Compound & Symmetry & Functional & Result \\
\hline
ScSn₃ & #221 & DFT (r2SCAN) & cell volume V (4 atoms) 97.24 Å³; volume per atom 24.31 Å³ \\
MnCr₂Co₆Ge₃ & #12 & PET-OMat-S (machine-learned potential) & unit cell volume 285.0 Å³; number of formula units Z 2 \\
Tl₂Ca₂RuO₆ & #12 & DFT (r2SCAN) & volume of the unit cell (Z = 2) 347.8 Å³; volume per atom 15.81 Å³ \\
W₆GeSi & #200 & hybrid DFT (HSE06) & unit cell volume 119.6 Å³; number of formula units Z 1 \\
KHf2Zr2N5 & R-3m & DFT-PBEsol & unit cell volume (hexagonal axes, Z = 3) 386.4 Å³ \\
Sc₂BiTe & #160 & r2SCAN+rVV10 & unit-cell volume (hexagonal axes) 316.1 Å³; number of formula units Z 3; volume per atom 26.34 Å³ \\
Rh7Sb8 & C2/m & DFT-PBE & cell volume 606.3 Å³; number of formula units Z 2 \\
Ta₃NbNi₂ & #42 & DFT (r2SCAN) & unit cell volume 371.6 Å³; number of atoms in the cell 24 \\
Rb₂CoSe₂ & #72 & r2SCAN+rVV10 & unit-cell volume (20 atoms) 618.6 Å³; volume per atom 30.93 Å³ \\
CsCl-type RhIn & Pm-3m & r2SCAN+rVV10 & cell volume (Z = 1) 32.81 Å³; volume per atom 16.41 Å³ \\
magnesium oxide (MgO) & #156 & r2SCAN+D3(BJ)+SOC & volume of the unit cell 140.5 Å³; number of formula units Z 6 \\
hcp yttrium & - & DFT (r2SCAN) & unit cell volume (2 atoms) 67.58 Å³ \\
boron monoselenide (BSe) & #186 & r2SCAN+rVV10 & unit cell volume (8 atoms) 130.5 Å³ \\
CaLa₂MnO₆ & #148 & DFT-PBEsol & cell volume V (hexagonal axes) 383.9 Å³; number of formula units Z 3; volume per atom 12.80 Å³ \\
Tm₅Si₃C & #193 & DFT (r2SCAN) & volume of the unit cell (18 atoms) 374.9 Å³ \\
CaPdZn₂Ga & #44 & DFT (r2SCAN) & cell volume (10 atoms) 187.5 Å³ \\
Mo₂Pd₅Ir & #38 & DFT (LDA) & volume of the unit cell (Z = 2) 226.7 Å³ \\
Mg₃BiSb₅ & #24 & r2SCAN+rVV10 & unit cell volume 1117 Å³; number of formula units Z 4 \\
rubidium trifluoromethoxide (RbCOF₃) & #14 & r2SCAN+rVV10 & cell volume V (Z = 4) 355.9 Å³ \\
LaY(BH₄)₆ & #202 & DFT (r2SCAN) & volume of the conventional unit cell 1454 Å³; number of atoms in the cell 128 \\
Ba(NH2)2 & C2/m & DFT (r2SCAN) & cell volume V 172.2 Å³; number of atoms in the cell 14; volume per atom 12.30 Å³ \\
AlYO3 & P3m1 & SevenNet-l3i5 (machine-learned potential) & unit cell volume (5 atoms) 63.05 Å³ \\
Ba₅MnN₅ & #12 & DFT (r2SCAN) & unit cell volume 1084 Å³; number of formula units Z 4 \\
La₃AlTiSe₇ & #173 & r2SCAN+rVV10 & cell volume (Z = 2) 616.1 Å³ \\
InGaSe₂I₂ & #8 & PET-OMat-S+D3(BJ) (machine-learned potential) & unit cell volume (12 atoms) 390.9 Å³ \\
PdNiCuIn & #47 & DFT (LDA) & cell volume 53.75 Å³; number of formula units Z 1 \\
PdSn₄ & #68 & MACE-MPA-0 (machine-learned potential) & unit cell volume (20 atoms) 492.5 Å³; volume per atom 24.62 Å³ \\
Rb₂Pb₂STe₂ & #12 & DFT-PBEsol & volume of the unit cell 562.9 Å³; number of formula units Z 2 \\
Li2TaNbO6 & R3 & PET-MAD-S 1.6 (machine-learned potential) & cell volume V (hexagonal axes) 315.0 Å³; number of formula units Z 3; volume per atom 10.50 Å³ \\
Nb₂PtAl₃ & #166 & PBEsol+SOC & unit cell volume (hexagonal axes, 18 atoms) 277.7 Å³; volume per atom 15.43 Å³ \\
vanadium dioxide (VO₂) & #129 & r2SCAN+U & unit cell volume 63.78 Å³; number of atoms in the cell 6 \\
Rb₆AuH₂Cl₃ & #12 & r2SCAN+rVV10 & unit cell volume 808.1 Å³; number of formula units Z 2 \\